r²SCAN+rVV10 gives InSnS2Br (#11) a b-axis hole effective mass of 0.92 m₀, a hole effective mass at 8° from [10−1] of 1.9 m₀ and a hole effective mass at 5° from [101] of 6.8 m₀.

r²SCAN+rVV10 with HSE06 band edges predicts that fluorine at the sulfur position (FS) in platinum(IV) sulfide (#166) has a zero-phonon line for hole capture in charge state 0 of 1.15 eV, a lattice relaxation energy for hole capture by the 0 charge state of 0.26 eV, a mean phonon energy ħω for hole capture at q = 0 of 28 meV, a HR factor S, lower limit (h⁺ capture, charge state 0) of 9.3, a classical barrier ΔEb for non-radiative hole capture in the 0 charge state of 0.74 eV and a luminescence band maximum for radiative capture of a hole by the defect with charge 0 of 0.88 eV.

r2SCAN predicts that Mn3Ir (#123) has a R(450 nm) of 60 %, a R(550 nm) of 61 %, a R(633 nm) of 59 % and a R(650 nm) of 60 %.

EAM (force field) predicts that Co2FeNi6 (C2/m) has a V/N of 11 Å³ per atom.

r²SCAN+rVV10 gives CsNdTe2 (#166) a Bader volume averaged over Cs sites of 40.5 Å³, a Bader volume averaged over Nd sites of 21.8 Å³ and a Bader volume averaged over Te sites of 51.0 Å³.

r²SCAN with HSE06 band edges predicts that interstitial O in SrGa2O4 (P21/c) (remark: further charges may be stable) has a (+/0) thermodynamic transition level above the valence band edge of 1.00 eV, a (+/0) thermodynamic transition level below the conduction band edge of 3.53 eV, a (0/2−) thermodynamic transition level above the valence band edge of 2.42 eV and a (0/2−) thermodynamic transition level below the conduction band edge of 2.11 eV.

r²SCAN+rVV10 gives CaZnBi2 (#129) a V/N of 27 Å³ per atom.

r²SCAN+rVV10 predicts that Hg3Bi2P4 (F222) has a calculated band gap Eg of 0.0 eV.